Computed values

| formula | space group | theory | result |
|---|---|---|---|
| C15H15NO3S | P-1 | r2SCAN+rVV10 | mean Bader charge (C) 0.07 e; mean Bader charge (H) 0.09 e; mean Bader charge (O) -1.33 e; mean Bader charge (N) -1.45 e; mean Bader charge (S) 3.14 e |
| Pd15ZnBi4 | P4/mmm | r2SCAN | mean Bader charge (Pd) -0.22 e; mean Bader charge (Zn) 0.53 e; mean Bader charge (Bi) 0.69 e |
| SrPtSn4 | Cmcm | r2SCAN | mean Bader charge (Sr) 1.37 e; mean Bader charge (Pt) -1.33 e; mean Bader charge (Sn) -0.01 e |
| NiCo3O8 | C2/m | r2SCAN+U | mean Bader charge (Ni) 1.53 e; mean Bader charge (Co) 1.67 e; mean Bader charge (O) -0.82 e |
| Ti2VPd9 | P4/mmm | r2SCAN | mean Bader charge (Ti) 1.59 e; mean Bader charge (V) 1.26 e; mean Bader charge (Pd) -0.49 e |
| Sc6Rh5Au | Cmmm | r2SCAN | mean Bader charge (Sc) 1.59 e; mean Bader charge (Rh) -1.58 e; mean Bader charge (Au) -1.60 e |
| Ti2IrSe6 | C2/m | r2SCAN+rVV10 | mean Bader charge (Ti) 1.68 e; mean Bader charge (Ir) 0.14 e; mean Bader charge (Se) -0.58 e |
| Ca2PdPt2 | Immm | r2SCAN | mean Bader charge (Ca) 1.40 e; mean Bader charge (Pd) -0.58 e; mean Bader charge (Pt) -1.11 e |